At the PBEsol level, SrMn2As2 (P-3m1) (remark: not the ground state) shows a conventional cell volume (5 atoms) of 97.52 Å³.

At the r2SCAN+rVV10 level, La$_5$SbTe$_5$ (C2/m) shows a conventional cell volume of 807.8 Å³ and a number of formula units Z of 2.

At the PBEsol level, As$_2$B$_3$Ga$_5$N$_6$ (P3m1) shows a conventional cell volume of 184.9 Å³ and a number of atoms in the cell of 16.

At the r2SCAN level, As$_2$Li$_3$Tb (P$\bar{3}$m1) shows a conventional cell volume of 105.0 Å³, a number of atoms in the cell of 6 and a volume per atom of 17.50 Å³.

According to PBEsol, O$_8$SiSn$_3$ (Cmmm) has a conventional cell volume (24 atoms) of 263.8 Å³.

According to HSEsol, Cs$_2$Se$_5$Si$_2$ (I$\bar{4}$2m) has a conventional cell volume of 1251 Å³ and a number of atoms in the cell of 36.

At the r2SCAN+U level, Al$_8$Li$_6$Ni$_5$O$_{20}$ (Cm) shows a conventional cell volume (Z = 2) of 662.2 Å³.

At the r2SCAN level, NiTe$_4$Ti$_2$ (C2/m) shows a conventional cell volume (Z = 4) of 747.6 Å³.